First-principles data

r2SCAN+rVV10 gives Ba₄As₂I (R-3m) a unit cell volume (hexagonal axes) of 970.6 Å³ and a number of formula units Z of 3. r2SCAN+rVV10 predicts that NiAl₁₂ (Im-3) has a conventional cell volume of 410.9 Å³ and a number of atoms in the cell of 26. HSE06 hybrid DFT predicts that Cu₄NiSn (C2) has a conventional cell volume (12 atoms) of 158.6 Å³. r2SCAN meta-GGA predicts that NaYIrO₄ (Amm2) has a unit-cell volume (42 atoms) of 487.2 Å³. DFT (PBEsol) gives Ba3SrO4 (Pm-3m) a volume of the conventional unit cell of 158.5 Å³ and a number of formula units Z of 1. r2SCAN meta-GGA predicts that CuMnPu₂O₈ (Cmmm) has a cell volume V (Z = 2) of 288.2 Å³ and a volume per atom of 12.01 Å³. r2SCAN meta-GGA gives ZrZn2Ga (I4/mmm) a volume of the unit cell (8 atoms) of 135.2 Å³. DFT (PBEsol) predicts that AuSn₃ (P4/mmm) has a unit cell volume of 102.2 Å³ and a number of atoms in the cell of 4. optB88-vdW gives In₂S₃ (R-3m) a volume of the unit cell (hexagonal axes) of 349.5 Å³ and a number of atoms in the cell of 15. r2SCAN meta-GGA predicts that Cs₂CdSnO₄ (I-4) has a unit-cell volume (16 atoms) of 339.0 Å³. r2SCAN+rVV10 gives CaV₂O₆ (C2/m) a volume of the conventional unit cell of 242.3 Å³ and a number of formula units Z of 2. DFT-LDA gives Ta₂V₃Co (R-3m) a unit-cell volume (hexagonal axes) of 245.2 Å³ and a number of atoms in the cell of 18. r2SCAN meta-GGA predicts that Mg₅S₄Se (I4/mmm) has a cell volume of 364.0 Å³ and a number of formula units Z of 2. DFT (PBEsol) gives NaCa4B3N6 (Im-3m) a cell volume V of 372.1 Å³ and a number of formula units Z of 2. MACE-MPA-0 (machine-learned potential) gives La2AlSi (Pmc21) a unit cell volume (Z = 2) of 216.4 Å³. MS1 predicts that Zn2HfSe4 (I-42m) has a unit cell volume of 370.0 Å³, a number of atoms in the cell of 14 and a volume per atom of 26.43 Å³.